Computed values

| crystal | space group | case | method | remark | result |
|---|---|---|---|---|---|
| La₂BaO₄ | C2/c, monoclinic | - | r2SCAN meta-GGA | - | formation energy per atom -3.36 eV per atom |
| FeAg₂K₃Cl₉ | C2/m, monoclinic | - | r²SCAN+U+rVV10 | - | net magnetic moment μ 0.27 Bohr magnetons per atom |
| Y₂Ba₂O₅ | Pbam, orthorhombic | - | r²SCAN, averaged at 300 K, over all directions | - | mean hole effective mass mh* 6.47 m0 |
| CrMgSr₂N₄ | Pmmn, orthorhombic | holes | r²SCAN + spin-orbit coupling | The undoped crystal's own electrons and holes change the coefficient by 10 μV/K or more up to 10¹⁸ per cm³ at 900 K, and the second set's often at heavier doping and lower temperature too. Those values hang on the gap, and on giving electrons and holes the same relaxation time. r2SCAN usually makes a gap too narrow. HSE06 gives these bands a gap of 1.97 eV | maximum power factor divided by relaxation time at 300 K 10 ×10¹⁰ W/(m K² s); maximum power factor divided by relaxation time at 600 K 29 ×10¹⁰ W/(m K² s); maximum power factor divided by relaxation time at 900 K 42 ×10¹⁰ W/(m K² s) |
| Rb2OsI2Br4 | Fmmm | - | r²SCAN+rVV10 | - | formation energy per atom -0.96 eV per atom |
| In₂Ba₂Ge₂As | C2/m, monoclinic | - | r2SCAN meta-GGA | - | mean imaginary dielectric constant ε₂ due to interband transitions at wavelengths of 800 to 2500 nm 12 |
| CuNb2O6 | - | (100) film, about 11 Å thick (on the ordered crystal's own axes) | r2SCAN meta-GGA | not the ground state | ionization energy 6.25 eV |
| AgFr₂Cl₄ | P4/mmm, tetragonal | - | HSE06 hybrid DFT | - | maximum absolute local magnetic moment on Ag (atomic-sphere integration) 0.39 μB; maximum absolute local magnetic moment on Cl (atomic-sphere integration) 0.13 μB |
| PdCuCs₂O₄ | Amm2, orthorhombic | - | r2SCAN meta-GGA | - | formation energy per atom -1.01 eV per atom |
| SnHfS₄ | P3̄m1, trigonal | - | PET-OMAD-S+D3(BJ) (machine-learned potential) | - | formation energy per atom -1.15 eV per atom |
| TiAgKF₆ | P312, trigonal | on the lattice of KAgZrF6 | DFT (PBEsol) | - | static relative permittivity 9.2 |
| Ba2O(OH)2 | C2/m | - | r2SCAN meta-GGA | - | density of states effective mass for electrons 1.0 m0; NC (300 K) 2.7e+19 per cm³; ΔE to next CB 0.79 eV; effective mass of holes 2.5 m0; hole DOS mass mdh 5.9 m0; effective density of states in the valence band at 300 K 3.6e+20 per cm³ |
| Sc₄AsTe₄ | C2/m, monoclinic | (010) slab, 6.0 Å film | HSE06 hybrid DFT | - | DOS within ~0.2 eV of EF 0.295 states/eV per atom |
| TaSiC2 | P-4m2 | neutral C-on-Si antisite, 32-atom cell, from the pure elements | r2SCAN meta-GGA | - | E_f 4.76 eV |
| O1-NiO2 | P-3m1 | - | DD-r²SCANH | - | theoretical band gap Eg 2.39 eV |
| SnAgLaSr | F4̄3m, cubic | - | HSE06 hybrid DFT | - | theoretical band gap Eg 0.00 eV |
| columbite-type magnesium metavanadate | Pbcn, orthorhombic | (100) slab, O termination above V | r2SCAN meta-GGA | - | E_surf 1.15 J m⁻² |
| rhombohedral lanthanum aluminum oxide | - | hafnium–nitrogen complex (Hf_{Al}–N_{O}) | HSE06 hybrid DFT | Hf_Al–N_O(+5) is lower with its parts further apart; Hf_Al–N_O(+5) may not be converged | M_tot (q = +5) 1 μB |
| YCoIn4 | Pmma | - | r2SCAN meta-GGA | - | mean atomic volume 21.6 Å³/atom |
| NbFe2B | Cmcm | - | r2SCAN meta-GGA | - | formation energy per atom -0.32 eV per atom |
| Al₃MnTiHf₂ | P6mm, hexagonal | - | SCAN+rVV10 | doubtful | DOS within ~0.2 eV of EF 0.510 states/eV per atom; spin polarization near EF 42.55 %; maximum local spin moment 3.335 μB |
| Zr2NiPtSn2 | Pm | - | r2SCAN meta-GGA | - | electron effective mass at 13° from the normal to the bc plane 0.55 m0; electron effective mass along b 0.95 m0; electron mass 13° off the c-axis 1.1 m0 |
| CuHPO₄ (cupric hydrogen phosphate) | R3̄, rhombohedral | (112̄0) slab, O termination above PO, O and H, from the bulk band edges | r2SCAN meta-GGA | - | surface electron affinity 7.49 eV |
| Al₂ZnGeO₆ | P4/mmm, tetragonal | - | DFT (PBEsol) | - | DOS within ~0.2 eV of EF 0.200 states/eV per atom |